Simulation summary

With r2SCAN with HSE06 band edges, we obtain for the Pr(Bi) defect in monoclinic BaBi₂B₄O₁₀ in P2₁/c (site 4e at 0.48 0.18 0.62) (remark: further charges may be stable) a N_unpaired (excluding 4f, q = +1) of 1 and a N_unpaired (excluding 4f, q = 0) of 0.00.
Calculations on Ho on Na's site in Na3AgO2 in Ibam (site 4a at 0 0 0.25) with r2SCAN with HSE06 band edges (remark: further charges may be stable) yield a N_unpaired (excluding 4f, q = +2) of 0.00, a N_unpaired (excluding 4f, q = +1) of 1 and a N_unpaired (excluding 4f, q = 0) of 0.00.